Computed values

Calculations on wurtzite BeO (space group P6<sub>3</sub>mc) with r2SCAN yield a Fröhlich binding energy for holes of 415 meV and a binding energy E<sub>b</sub> of the Frohlich electron polaron of 211 meV.

With r2SCAN, we obtain for Cd<sub>2</sub>SiAs<sub>4</sub> (space group Pnma) a Fröhlich binding energy for holes of 6 meV and a binding energy E<sub>b</sub> of the Frohlich electron polaron of 5 meV.